Simulation summary

We ran r2SCAN+U on FrCoAlF6 (Imma) and found that its average Fr Bader charge is 0.96 e, its average Co Bader charge is 1.57 e, its average Al Bader charge is 2.64 e and its average F Bader charge is -0.86 e.
We ran rMS-RPBEl on TaIr2Co (Ama2) and found that its density of electronic states g(E) within roughly 0.2 eV on either side of the Fermi level is 0.516 states/eV per atom.
When PbRuO3 (P21/m) (under 4 GPa) is calculated with r2SCAN+D3(BJ) (remark: doubtful), the effective mass of electrons is 2.78 m0.
We ran r2SCAN shifted to the HSE06 gap on GaIrSe3 (Pnma) and found that its n_∞ is 2.86, its optical dielectric constant is 8.20, its refractive index at a wavelength of 589 nm is 3.20, its long-wavelength Δn is 0.217, its birefringence (λ = 589 nm) is 0.250 and its threshold energy for direct absorption of 1 per micrometer is 2.60 eV.
When ScGaTe3 (Pnma) is calculated with r2SCAN+rVV10, the shear elastic modulus is 15.9 GPa, the elastic modulus is 39.9 GPa, the Poisson's ratio is 0.25, the mass density is 5.24 g/cm3, the bulk modulus under hydrostatic loading is 26.2 GPa and the A^U is 0.71.
When Rb3Ce3MgSe8 (R-3m) is calculated with r2SCAN+rVV10, the plasma frequency ω_p is 0.12 eV, the Fermi-surface rms average of v_F is 0.12 ×10⁵ m/s, the ρ·λ is 450 ×10⁻¹⁶ Ω m², the lowest free-carrier plasma energy is 0.01 eV, the highest plasma frequency ω_p in any direction is 0.15 eV and the resistivity × MFP along the best axis is 302 ×10⁻¹⁶ Ω m².
When TiV2Pt (Ama2) is calculated with r²SCAN, the Fermi-level density of states g(E_F) in the presence of SOC is 0.62 per eV per atom and the spin-orbit-corrected cohesive energy E_coh is 5.35 eV atom⁻¹.
We ran GGA-PBEsol on Zn6SeTe3S2 (C2) and found that its mass density is 6.445 g/cm3, its average distance from each atom to its closest neighbor is 2.549 angstrom, its a is 6.605 angstrom, its b-axis length is 11.64 angstrom, its c-axis lattice parameter is 6.586 angstrom and its cell angle beta (conventional cell) is 110.8 °.